compound & space group & experiment & theory & remark & result \\
\hline
Rb2SnAs2 & #72 & - & r2SCAN+rVV10 & - & energy above the convex hull 0.0 meV per atom; cohesive energy E_c 2.80 eV/atom; density 4.07 g/cm3; ΔE_f with SOC -0.545 eV/atom \\
CsYCoCl6 & #5 & - & r2SCAN+U+rVV10 & - & energy above the convex hull 53 meV per atom; density 2.81 g/cm3 \\
Ba3Al10GeO20 & #12 & - & DFT-r2SCAN & - & energy above the convex hull 0.0 meV per atom; cohesive energy E_c 6.23 eV/atom; density 4.27 g/cm3 \\
LiAc4Ti3O12 & #2 & - & r2SCAN+U & - & energy above the convex hull 0.0 meV per atom; density 8.14 g/cm3; ΔE_f with SOC -3.555 eV/atom \\
Bi3InS6 & #36 & - & r2SCAN+rVV10 & - & energy above the convex hull 61 meV per atom; cohesive energy E_c 3.35 eV/atom; density 6.16 g/cm3; ΔE_f with SOC -0.374 eV/atom \\
Cs3TlBi2 & Ibam & - & r2SCAN+rVV10 & - & energy above the convex hull 36 meV per atom; cohesive energy E_c 2.08 eV/atom; density 5.76 g/cm3; ΔE_f with SOC -0.472 eV/atom \\
K5CuTeS2 & #123 & - & r2SCAN+rVV10 & - & energy above the convex hull 85 meV per atom; cohesive energy E_c 2.97 eV/atom; density 2.09 g/cm3; ΔE_f with SOC -1.034 eV/atom \\
Ta2RhIrSn2 & #6 & - & DFT-r2SCAN & - & energy above the convex hull 0.0 meV per atom; cohesive energy E_c 6.41 eV/atom; density 12.62 g/cm3; ΔE_f with SOC -0.574 eV/atom \\
FrAuPaTe3 & #63 & - & r2SCAN+rVV10 & - & energy above the convex hull 0.0 meV per atom; density 7.86 g/cm3; ΔE_f with SOC -0.966 eV/atom \\
CsTlTiTe3 & C2/c & - & r2SCAN+rVV10 & - & energy above the convex hull 51 meV per atom; cohesive energy E_c 3.41 eV/atom; density 5.62 g/cm3; ΔE_f with SOC -0.796 eV/atom \\
LiBiPt2O4 & #129 & - & DFT-r2SCAN & - & energy above the convex hull 0.0 meV per atom; cohesive energy E_c 4.46 eV/atom; density 10.7 g/cm3; ΔE_f with SOC -1.089 eV/atom \\
KCuIrBr6 & #5 & - & r2SCAN+rVV10 & - & energy above the convex hull 56 meV per atom; cohesive energy E_c 3.09 eV/atom; density 4.84 g/cm3; ΔE_f with SOC -0.698 eV/atom \\
PbVF7 & #2 & - & r2SCAN+rVV10 & - & energy above the convex hull 0.0 meV per atom; cohesive energy E_c 4.47 eV/atom; density 5.67 g/cm3; ΔE_f with SOC -2.847 eV/atom \\
Pb3O(BO3)F & #57 & - & r2SCAN+rVV10 & - & energy above the convex hull 4 meV per atom; cohesive energy E_c 5.00 eV/atom; density 8.16 g/cm3; ΔE_f with SOC -1.805 eV/atom \\
neodymium tantalate & #14 & - & DFT-r2SCAN & 4f levels left out & energy above the convex hull 17 meV per atom; density 8.13 g/cm3; ΔE_f with SOC -3.462 eV/atom \\
lead(IV) sulfide & #205 & - & r2SCAN+rVV10 & - & energy above the convex hull 73 meV per atom; cohesive energy E_c 3.46 eV/atom; density 5.52 g/cm3; ΔE_f with SOC -0.298 eV/atom \\
PaOTeBr & #160 & - & r2SCAN+rVV10 & - & energy above the convex hull 11 meV per atom; cohesive energy E_c 5.65 eV/atom; density 7.67 g/cm3; ΔE_f with SOC -2.245 eV/atom \\
CrZrVO6 & P42nm & - & r2SCAN+U & - & energy above the convex hull 104 meV per atom; density 4.97 g/cm3 \\
K4NaCu3F12 & #229 & - & DFT-r2SCAN & - & energy above the convex hull 0.0 meV per atom; cohesive energy E_c 3.85 eV/atom; density 3.73 g/cm3 \\
Ni5FeO4(BO3)2 & #26 & - & r2SCAN+U & - & energy above the convex hull 0.0 meV per atom; density 5.29 g/cm3 \\
Fr2O2 & Immm & - & r2SCAN+rVV10 & - & energy above the convex hull 0.0 meV per atom; density 7.22 g/cm3; ΔE_f with SOC -1.136 eV/atom \\
MnTh2N4 & #139 & - & DFT-r2SCAN & - & energy above the convex hull 0.0 meV per atom; cohesive energy E_c 6.39 eV/atom; density 10.53 g/cm3; ΔE_f with SOC -1.497 eV/atom \\
K3TiF6 & #2 & - & r2SCAN+U & - & energy above the convex hull 15 meV per atom; density 2.74 g/cm3 \\
RbNbCl6 & #148 & - & r2SCAN+rVV10 & - & energy above the convex hull 7 meV per atom; cohesive energy E_c 3.75 eV/atom; density 3.03 g/cm3 \\
Rb2LiPuCl6 & #225 & - & r2SCAN+U & - & energy above the convex hull 32 meV per atom; density 3.64 g/cm3 \\
MnAl2I8 & #12 & - & r2SCAN+U+rVV10 & - & energy above the convex hull 0.0 meV per atom; density 4.32 g/cm3; ΔE_f with SOC -0.752 eV/atom \\
C15H13F2NO4 & #2 & - & r2SCAN+rVV10 & - & energy above the convex hull 268 meV per atom; cohesive energy E_c 5.05 eV/atom; density 1.62 g/cm3 \\
C20H18N2O2S2 & P-1 & - & r2SCAN+rVV10 & - & energy above the convex hull 196 meV per atom; cohesive energy E_c 5.04 eV/atom; density 1.56 g/cm3 \\
InGaNpCl6 & #102 & - & r2SCAN+U & - & energy above the convex hull 192 meV per atom; density 3.39 g/cm3 \\
Ca2FeAlO5 & Ima2 & density 3.73 g/cm³ (brownmillerite) & r2SCAN+U & - & energy above the convex hull 0.0 meV per atom; density 3.73 g/cm3 \\
TlGd(PO4)2 & #119 & - & DFT-r2SCAN & - & energy above the convex hull 26 meV per atom; cohesive energy E_c 5.45 eV/atom; density 6.24 g/cm3; ΔE_f with SOC -2.467 eV/atom \\
CsGdS4 & #125 & - & r2SCAN+rVV10 & - & energy above the convex hull 6 meV per atom; cohesive energy E_c 4.35 eV/atom; density 4.52 g/cm3 \\